DFT results

## Ti2AuGa in Pmmn
DFT (r2SCAN) results
formation energy: -0.51 eV/atom

## La2Ga4Al3 in Cmce
DFT (r2SCAN) results
formation energy: -0.51 eV/atom

## BaAuRhP2 in I-4m2
PET-OMat-S (machine-learned potential) results
formation energy: -0.57 eV/atom

## La4AgSiN in Cmcm
DFT (r2SCAN) results
formation energy: -0.73 eV/atom

## NbWAl10 in P312
hybrid DFT (HSE06) results
formation energy: -0.23 eV/atom

## SrMg2Zn2Ga2 in R-3m
hybrid DFT (HSE06) results
remark: doubtful: it includes the strain energy of another functional's geometry
formation energy: -0.29 eV/atom

## MoPd in Pmma
DFT (r2SCAN) results
formation energy: 0.01 eV/atom

## Tl6SI4 in P4/mnc
RPBE results
remark: it relaxed far from the starting structure
formation energy: -0.65 eV/atom
experimental value: formation enthalpy -595.1 kJ/mol (298 K, EMF)